DFT results

HSE gives substitutional Cl on the S site (Cl_{S}) in germanium disulfide (GeS2) (P4_2/nmc, no. 137) a transition level above valence band (+1/0) of 1.44 eV, a transition level below conduction band (+1/0) of 0.83 eV, a transition level above valence band (0/-1) of 1.62 eV and a transition level below conduction band (0/-1) of 0.64 eV.
HSE gives O on N's site next to Si on Ga's site in wurtzite GaN (P63mc) a transition level above valence band (+2/0) of 3.16 eV and a transition level below conduction band (+2/0) of 0.04 eV.
DD-RSH-CAM predicts that H at an interstitial site (H_{i}) in GePtSe (Pca2_1, no. 29) has a transition level above valence band (+1/0) of 0.65 eV and a transition level below conduction band (+1/0) of 0.00 eV.
HSE predicts that interstitial H in alpha-TiNBr (Pmmn) has a transition level above valence band (+1/0) of 1.59 eV and a transition level below conduction band (+1/0) of 0.01 eV.
r²SCAN predicts that H on O's site in amorphous TiO2 (mean over sites) (remark: the same calculation in HSE06 failed its lab check; a learned potential made the glass) has a transition level above valence band (+1/0) of 2.85 eV, a transition level above valence band (0/-1) of 2.94 eV and a transition level above valence band (+1/-1) of 2.89 eV.
HSE predicts that Ag vacancy in Ag2CdGeTe3Se (Cm) has a transition level above valence band (0/-1) of 0.04 eV and a transition level below conduction band (0/-1) of 0.60 eV.
r2SCAN with HSE06 band edges gives Al on the Cu site (Al_{Cu}) in AlCuSSe (I2_12_12_1, no. 24) (remark: further charges may be stable) a transition level above valence band (+2/0) of 1.75 eV, a transition level below conduction band (+2/0) of 0.88 eV, a transition level above valence band (0/-1) of 2.52 eV and a transition level below conduction band (0/-1) of 0.10 eV.
HSE gives a vacancy on the vanadium sublattice (v_{V}) in O9V2Zn4 (P2_1, no. 4) (Wyckoff position 2a (0.14, 0.17, 0.0)) (remark: further charges may be stable) a transition level above valence band (+1/0) of 1.86 eV, a transition level below conduction band (+1/0) of 2.13 eV, a transition level above valence band (0/-1) of 2.20 eV, a transition level below conduction band (0/-1) of 1.79 eV, a transition level above valence band (-1/-3) of 2.32 eV and a transition level below conduction band (-1/-3) of 1.67 eV.
HSE predicts that substitutional La on the Hg site (La_{Hg}) in BCuHg2S4 (I-4, no. 82) (direct coordinates 0 0.5 0.25, Wyckoff symbol 2c) has a transition level above valence band (+1/0) of 1.25 eV and a transition level below conduction band (+1/0) of 0.00 eV.
HSE predicts that S on the Hg site (S_{Hg}) in Hg2S3Zn (Cmc2_1, no. 36) (remark: further charges may be stable) has a transition level above valence band (+2/+1) of 0.16 eV, a transition level below conduction band (+2/+1) of 1.10 eV, a transition level above valence band (+1/0) of 0.52 eV and a transition level below conduction band (+1/0) of 0.74 eV.
r2SCAN+rVV10 with HSE06 band edges gives N on Se's site in tetradymite-type Sb2Te2Se (R-3m) a transition level above valence band (0/-1) of 0.00 eV and a transition level below conduction band (0/-1) of 0.34 eV.
HSE gives P on the Al site (P_{Al}) in AlGa7P8 (F-43m, no. 216) a transition level above valence band (+2/+1) of 1.13 eV, a transition level below conduction band (+2/+1) of 1.14 eV, a transition level above valence band (+1/0) of 1.41 eV, a transition level below conduction band (+1/0) of 0.86 eV, a transition level above valence band (0/-1) of 2.00 eV and a transition level below conduction band (0/-1) of 0.26 eV.
DD-RSH-CAM predicts that Hg on the Cd site (Hg_{Cd}) in CdHgMg2Se4 (I-42m, no. 121) (remark: further charges may be stable) has a transition level above valence band (+2/0) of 0.37 eV and a transition level below conduction band (+2/0) of 2.21 eV.
r²SCAN gives a defect pair of substitutional C on the O site and substitutional C on the O site (C_{O}–C_{O}) in alpha-quartz silica (remark: C_O–C_O(-2) has rearranged away from the named sites; C_O–C_O(-4) may not be converged) a transition level above valence band (-2/-4) of 6.74 eV.
r2SCAN with HSE06 band edges gives Ba on the Sr site (Ba_{Sr}) in Ba3O4Sr (Cmmm, no. 65) (remark: Its formation energy is below zero at every Fermi level, so either the crystal takes up this defect in bulk, or a competing phase that would limit it isn't listed) a transition level above valence band (+1/0) of 0.19 eV and a transition level below conduction band (+1/0) of 3.21 eV.
r2SCAN+rVV10 with HSE06 band edges gives Cl vacancy in DyAl3Cl12 (P3112) (site 6c at 0.01 0.18 0.51) (remark: 4f levels left out) a transition level above valence band (+1/0) of 3.60 eV, a transition level below conduction band (+1/0) of 2.11 eV, a transition level above valence band (0/-1) of 3.84 eV and a transition level below conduction band (0/-1) of 1.86 eV.